Calculated properties

crystal, symmetry, system, functional, remark, result
film of orthorhombic AlTaO4 (010) on orthorhombic ScAlN2 (110) [wurtzite (10-10)], -, -, r2SCAN+rVV10, -, work of separation 2.79 J/m²; shortest distance across 1.79 Å; interface dipole 0.31 eV
Bi2InOsO7, Amm2, -, HSE06 hybrid DFT, -, computed band gap 1.39 eV
ordered Cd0.5Zn0.5Te, P-4m2, "terbium at the cadmium position (Tb_Cd), under the most favorable growth conditions for the defect", r2SCAN+rVV10 with HSE06 band edges, -, formation energy with Fermi level in mid gap 1.24 eV
Zr2Se3Te, C2/m, -, rVV10, -, density of states within about 0.4 eV of the Fermi level 0.222 states/eV per atom
ZrSe2 monolayer supported on Al (100), -, -, r2SCAN+rVV10 with HSE06 band edges, "this method failed a lab check: a barrier's change between two contacts, against spectra", electron barrier 0.261 eV; hole barrier 0.782 eV
ordered Cu3Ta0.5Nb0.5Te4, P-4m2, evaluated at temperature T = 300 K, r2SCAN+rVV10, -, lattice thermal conductivity 5.0 W/(m K); isotopically pure lattice thermal conductivity 5.1 W/(m K); lattice thermal conductivity in 100 nm grains 2.5 W/(m K); lattice thermal diffusivity 3.2 mm²/s; isochoric heat capacity 1.55 MJ/(m³ K); heat capacity weighted anharmonic linewidth percent of frequency 1.1
Na2N3Br, P4/mbm, -, GGA-PBEsol, -, mean electron effective mass 0.53 electron masses
V2Al3, P4132, -, WC, -, density of states within about 0.4 eV of the Fermi level 0.946 states/eV per atom
Ge2 N1 Ti2 Y2, I4/mmm, -, r2SCAN meta-GGA, -, log moment slope with log volume 2.39; hydrostatic bulk modulus 107 GPa
Ba1 Mg1 Sn1 Te3, P21/m, -, r2SCAN+rVV10, -, formation energy -1.08 eV per atom
La1 Mg1 Zn17, R3m, -, r2SCAN meta-GGA, -, volume 15.8 Å³ per atom
As3 Ga1 Pd4 Sr2, P-4m2, -, r2SCAN meta-GGA, -, field gradient Vzz (Sr) -1.53 ×10²¹ V/m²; field gradient's asymmetry (Sr) 0.60; quadrupole coupling size (Sr) 11.3 MHz; highest NQR line (Sr) 1.82 MHz; field gradient Vzz (Ga) -5.41 ×10²¹ V/m²; field gradient's asymmetry (Ga) 0.00
Au2TeS, Cm, -, r2SCAN with spin–orbit coupling, "The undoped crystal's own electrons and holes change the coefficient by 10 μV/K or more up to 10²⁰ per cm³ at 300 K, up to 10²¹ at 600 K and up to 10²¹ at 900 K, and the second set's often at heavier doping and lower temperature too. Those values, of which some even have their sign reversed, hang on the overlap, and on giving electrons and holes the same relaxation time. r2SCAN can close a real gap. HSE06 gives these bands no gap", undoped conductivity over relaxation time (300 K) 24 ×10¹⁸ per Ω m s; undoped conductivity over relaxation time (600 K) 28 ×10¹⁸ per Ω m s; undoped conductivity over relaxation time (900 K) 35 ×10¹⁸ per Ω m s
F1 Na1 O4 P1 Y1, C2/m, chromium at the yttrium position (Cr_Y), r2SCAN with HSE06 band edges, further charges may be stable, transition level above valence band (+1/0) 1.15 eV; transition level below conduction band (+1/0) 6.37 eV; transition level above valence band (0/-1) 3.97 eV; transition level below conduction band (0/-1) 3.55 eV; transition level above valence band (-1/-2) 6.78 eV; transition level below conduction band (-1/-2) 0.74 eV
amorphous ZnSnO3, -, "H on O's site, mean over sites", HSE06 hybrid DFT, this method missed its lab check; a learned potential made the glass; only 1 of 6 sites gave a value, vertical level above valence band (charge 0 to -1) 3.06 eV; vertical level below conduction band (charge 0 to -1) -0.62 eV
Cr4 Mo1 Ta1 V2, Pmmm, -, N12, -, density of states within about 0.2 eV of the Fermi level 0.687 states/eV per atom